Calculated properties

| crystal | symmetry | theory | remark | result | measured |
|---|---|---|---|---|---|
| Cu6Sn | P3 | r2SCAN | - | crystal density 8.23 g cm⁻³; decomposition energy (negative if stable) 28 meV atom⁻¹; cohesive energy Ec 3.78 eV/atom; Fermi-level density of states 0.27 per eV per atom | - |
| SnOF2 | Pnma | r2SCAN+rVV10 | - | crystal density 5.40 g cm⁻³; decomposition energy (negative if stable) 70 meV atom⁻¹; cohesive energy Ec 4.36 eV/atom | SnOF2 (cubic): density = 4.77 g/cm³ |
| Sr2Pt3SnGe4 | P-4m2 | r2SCAN | - | crystal density 9.37 g cm⁻³ | - |
| amorphous Ti82Bi18 oxide | - | r2SCAN+rVV10 | a learned potential made the glass | volumetric mass density 4.97 g cm⁻³ | - |